K4TlF5 (space group I4/m) / DFT-r2SCAN / volume: 19.4 Å3/atom
rhombohedral Ni₂Y₃ (space group R3̄) / DFT-r2SCAN / E_f: -0.28 eV/atom
YSc2Pt (space group Immm) / DFT-r2SCAN / volume: 23.1 Å3/atom
trigonal PbLiRbF₆ (space group P312) / PET-MAD-S 1.6 (machine-learned potential) / volume: 17.7 Å3/atom
orthorhombic AgGeO₃ (space group Pmma) / r2SCAN+rVV10 shifted to the HSE06 gap / na(589 nm): 2.98 / real part of the refractive index for E ∥ b at 589 nm: 4.56 / c-axis refractive index at 589 nm: 2.09
cubic CuRuYLa (space group F4̄3m) / SevenNet-l3i5 (machine-learned potential) / incompressibility: 79 GPa
tetragonal Sn₂CuHf (space group P4/nmm) / DFT-r2SCAN / spectral position of the reflectivity minimum: 460 nm / reflectivity at the dip: 51 %
monoclinic CuNdSe₂ (space group P2₁/c) / DFT-r2SCAN (remark: 4f levels left out) / energy above the ground-state hull: 0.0 meV/atom / theoretical density: 6.75 g/cc
Ta5Cr4Rh (space group P4/mmm) / DFT-r2SCAN / absorptive part of the interband relative permittivity at 3 eV: 23 / absorptive part of the interband relative permittivity at 5 eV: 15
triclinic K₃Ge(OH)S₃·H₂O (space group P1̄) / DFT-r2SCAN / energy above the ground-state hull: 0.0 meV/atom / cohesive energy: 3.57 eV/atom / theoretical density: 2.30 g/cc [experiment: K3GeS3(OH)(H2O) (triclinic): density 2.306 g/cm³ (203 K, calculated from X-ray cell)]
MnPdZn2 (space group I4/mmm) / DFT-r2SCAN (remark: metallic, and in good metals electrons carry most of the heat) / bulk-to-shear modulus ratio: 2.41 / speed of longitudinal sound waves: 4.78 km/s / transverse sound velocity: 2.47 km/s / average speed of sound: 2.76 km/s / TD: 340 K / glass limit of κ_lat: 0.92 W/m·K
SrNb₀.₅Ge₀.₅O₃ (space group Pm3̄m), random solid solution / DFT-r2SCAN / site-averaged size of the atomic-sphere spin moment on niobium: 0.31 μ_B